Simulation summary

GaAlAsBi in #24; r²SCAN; cell volume V 432.3 Å³; number of formula units Z 4
ordered Cd₀.₅Hg₀.₅S in #156; PET-OMat-S (machine-learned potential); cell volume V 106.4 Å³; number of atoms in the cell 4
TaSe₂ in #166; BEEF-vdW; unit cell volume (hexagonal axes, Z = 6) 431.6 Å³
TaRhGe in #216; PBEsol; unit cell volume (Z = 4) 206.3 Å³
Ge₂Sb₂Se₅ in #164; r2SCAN+D4; unit cell volume 225.2 Å³; number of atoms in the cell 9
VRu2Si in Fm-3m; PBEsol (remark: not the ground state); cell volume V (Z = 4) 202.7 Å³
CdSn₃O₄ in #99; PBE+D3(BJ); cell volume V 141.0 Å³; number of formula units Z 1
LaLu₂Ag in #99; optPBE-vdW; cell volume V 113.9 Å³; number of atoms in the cell 4
LiTi₄S₈ in #216; PBEsol; unit-cell volume 961.0 Å³; number of atoms in the cell 52
Y₄CoNi₃Sn₂ in #8; PBEsol; unit cell volume (Z = 2) 390.7 Å³
WRu₃Ge₄ in #146; optB88-vdW; cell volume V (hexagonal axes, 24 atoms) 363.3 Å³; volume per atom 15.14 Å³
Al3B5N8 in P3m1; PBE+D3(BJ); cell volume V 161.2 Å³; number of formula units Z 1
GaAlB₂N₄ in #6; PBEsol; unit cell volume 65.60 Å³; number of formula units Z 1; volume per atom 8.200 Å³
YMgAl in #74; SevenNet-0 (machine-learned potential); unit cell volume (12 atoms) 271.2 Å³
BeSiO₃ in #73; r²SCAN; unit-cell volume 428.4 Å³; number of formula units Z 8
CdNi₂F₇ in #15; r2SCAN+U; unit cell volume 534.4 Å³; number of formula units Z 4
SiO₂ in #33; PBEsol; unit-cell volume 180.5 Å³; number of atoms in the cell 12; volume per atom 15.04 Å³
LaOsGe3 in I4mm; r²SCAN; conventional cell volume 201.8 Å³; number of formula units Z 2
MgCd₂BeS₄ in #6; PET-MAD-S 1.6 (machine-learned potential); unit cell volume (8 atoms) 173.2 Å³
SrPb in Cmcm; PBE; volume of the conventional unit cell (8 atoms) 299.4 Å³; volume per atom 37.42 Å³
TiCo in #187; PBE; unit cell volume (Z = 1) 27.19 Å³; volume per atom 13.60 Å³
TlBi in #225; r²SCAN; cell volume V (Z = 4) 259.0 Å³; volume per atom 32.37 Å³
CsBr2F in P4/mmm; revTPSS; volume of the conventional unit cell (Z = 1) 137.2 Å³
CaSb₆S₈I₄ in #2; r2SCAN+rVV10; cell volume V (19 atoms) 560.7 Å³; volume per atom 29.51 Å³